DFT results

* ZnNaRbP$_{2}$O$_{7}$ (P2$_{1}$/c): DFT-r2SCAN elongation of the crystal's equilibrium form 1.47, flatness of the equilibrium crystal habit 1.04, fractional area of the dominant set of symmetry-equivalent faces on the Wulff polyhedron 28 %, mean specific surface energy of the Wulff polyhedron 0.556 J/m², formation energy ΔE$_{f}$ for a 5 nm crystallite -2.305 eV atom⁻¹, equilibrium crystal shape (ECS) sphericity Ψ 0.90
* Bi$_{2}$In$_{2}$Sr (P6$_{3}$/mmc): r²SCAN+rVV10 elongation of the crystal's equilibrium form 1.13, flatness of the equilibrium crystal habit 1, fractional area of the dominant set of symmetry-equivalent faces on the Wulff polyhedron 36 %, mean specific surface energy of the Wulff polyhedron 0.599 J/m², formation energy ΔE$_{f}$ for a 5 nm crystallite -0.308 eV atom⁻¹, equilibrium crystal shape (ECS) sphericity Ψ 0.96
* Bi$_{2}$Ba$_{3}$O (Cmcm): r²SCAN+rVV10 elongation of the crystal's equilibrium form 1.05, flatness of the equilibrium crystal habit 1.23, fractional area of the dominant set of symmetry-equivalent faces on the Wulff polyhedron 26 %, mean specific surface energy of the Wulff polyhedron 0.546 J/m², formation energy ΔE$_{f}$ for a 5 nm crystallite -1.505 eV atom⁻¹, equilibrium crystal shape (ECS) sphericity Ψ 0.95
* SnHg$_{2}$GeAs$_{4}$ (I$\bar{4}$): r²SCAN+rVV10 elongation of the crystal's equilibrium form 1.01, flatness of the equilibrium crystal habit 1, fractional area of the dominant set of symmetry-equivalent faces on the Wulff polyhedron 25 %, mean specific surface energy of the Wulff polyhedron 0.61 J/m², formation energy ΔE$_{f}$ for a 5 nm crystallite 0.113 eV atom⁻¹, equilibrium crystal shape (ECS) sphericity Ψ 0.97
* WLu$_{6}$O$_{12}$ (R$\bar{3}$): r²SCAN+rVV10 elongation of the crystal's equilibrium form 1, flatness of the equilibrium crystal habit 1.16, fractional area of the dominant set of symmetry-equivalent faces on the Wulff polyhedron 60 %, mean specific surface energy of the Wulff polyhedron 1.303 J/m², formation energy ΔE$_{f}$ for a 5 nm crystallite -3.513 eV atom⁻¹, equilibrium crystal shape (ECS) sphericity Ψ 0.87
* hexagonal Sb$_{2}$Te: r²SCAN+rVV10 elongation of the crystal's equilibrium form 1, flatness of the equilibrium crystal habit 2.11, fractional area of the dominant set of symmetry-equivalent faces on the Wulff polyhedron 46 %, mean specific surface energy of the Wulff polyhedron 0.35 J/m², formation energy ΔE$_{f}$ for a 5 nm crystallite 0.034 eV atom⁻¹, equilibrium crystal shape (ECS) sphericity Ψ 0.82
* Pt$_{3}$CeB (P4mm): DFT-r2SCAN elongation of the crystal's equilibrium form 1, flatness of the equilibrium crystal habit 1.057, fractional area of the dominant set of symmetry-equivalent faces on the Wulff polyhedron 67 %, mean specific surface energy of the Wulff polyhedron 1.36 J/m², formation energy ΔE$_{f}$ for a 5 nm crystallite -0.790 eV atom⁻¹, equilibrium crystal shape (ECS) sphericity Ψ 0.92
* orthorhombic IrSrO$_{3}$: DFT-r2SCAN elongation of the crystal's equilibrium form 1.16, flatness of the equilibrium crystal habit 1.06, fractional area of the dominant set of symmetry-equivalent faces on the Wulff polyhedron 28 %, mean specific surface energy of the Wulff polyhedron 1.16 J/m², formation energy ΔE$_{f}$ for a 5 nm crystallite -1.683 eV atom⁻¹, equilibrium crystal shape (ECS) sphericity Ψ 0.95
* Zr$_{3}$GeO$_{8}$ (I$\bar{4}$2m): r²SCAN+rVV10 elongation of the crystal's equilibrium form 1, flatness of the equilibrium crystal habit 1.105, fractional area of the dominant set of symmetry-equivalent faces on the Wulff polyhedron 33 %, mean specific surface energy of the Wulff polyhedron 1.78 J/m², formation energy ΔE$_{f}$ for a 5 nm crystallite -3.186 eV atom⁻¹, equilibrium crystal shape (ECS) sphericity Ψ 0.96
* In2SbP (P-4m2): r²SCAN+rVV10 elongation of the crystal's equilibrium form 1, flatness of the equilibrium crystal habit 1.01, fractional area of the dominant set of symmetry-equivalent faces on the Wulff polyhedron 65 %, mean specific surface energy of the Wulff polyhedron 0.62 J/m², formation energy ΔE$_{f}$ for a 5 nm crystallite -0.075 eV atom⁻¹, equilibrium crystal shape (ECS) sphericity Ψ 0.92
* Ti$_{5}$Ge$_{4}$ (Pnma): DFT-r2SCAN elongation of the crystal's equilibrium form 1.01, flatness of the equilibrium crystal habit 1.04, fractional area of the dominant set of symmetry-equivalent faces on the Wulff polyhedron 17 %, mean specific surface energy of the Wulff polyhedron 1.786 J/m², formation energy ΔE$_{f}$ for a 5 nm crystallite -0.515 eV atom⁻¹, equilibrium crystal shape (ECS) sphericity Ψ 0.97
* MgZn3S4 (P-43m): r²SCAN+rVV10 elongation of the crystal's equilibrium form 1, flatness of the equilibrium crystal habit 1, fractional area of the dominant set of symmetry-equivalent faces on the Wulff polyhedron 96.6 %, mean specific surface energy of the Wulff polyhedron 0.72 J/m², formation energy ΔE$_{f}$ for a 5 nm crystallite -1.014 eV atom⁻¹, equilibrium crystal shape (ECS) sphericity Ψ 0.91